Task: estimate the SCAN result for HfSiC2 (space group #160).
Answer: conventional cell volume (hexagonal axes, Z = 3) 156.6 Å³ and volume per atom 13.05 Å³

Task: estimate the r²SCAN+D3(BJ) result for SrIn2 (space group #74).
Answer: conventional cell volume (12 atoms) 351.2 Å³

Task: estimate the SevenNet-l3i5 (machine-learned potential) result for cubic LaGaO3.
Answer: conventional cell volume (Z = 1) 59.89 Å³

Q: What does PBEsol give for SnPbSeS (space group I-4m2)?
A: The conventional cell volume (16 atoms) is 418.1 Å³ and the volume per atom is 26.13 Å³.

Q: What does r²SCAN give for HfTaSi4 (space group #12)?
A: The conventional cell volume (Z = 4) is 372.1 Å³.

Task: estimate the SOGGA11-X result for Na4Se3S (space group #156).
Answer: conventional cell volume (8 atoms) 201.1 Å³ and volume per atom 25.14 Å³

Q: What does PBEsol give for MgAl2O4 spinel?
A: The conventional cell volume is 533.2 Å³, the number of atoms in the cell is 56 and the volume per atom is 9.522 Å³.

Task: estimate the PBEsol result for LiBa2NS (space group #123).
Answer: conventional cell volume 115.9 Å³ and number of atoms in the cell 5

Task: estimate the PBEsol result for SrLaInO4 (space group I4mm).
Answer: conventional cell volume 211.8 Å³ and number of atoms in the cell 14

Q: What does PBEsol give for YB2C4 (space group Cmcm)?
A: The conventional cell volume is 304.9 Å³ and the number of atoms in the cell is 28.

Q: What does PET-OMat-S (machine-learned potential) give for Pd3Hg (space group #139)?
A: The conventional cell volume is 132.9 Å³ and the number of formula units Z is 2.

Task: estimate the r²SCAN result for hematite (Fe2O3) (remark: doubtful: the run may have ended in a false, metastable or unconverged electronic or spin state).
Answer: conventional cell volume (hexagonal axes) 302.1 Å³ and number of atoms in the cell 30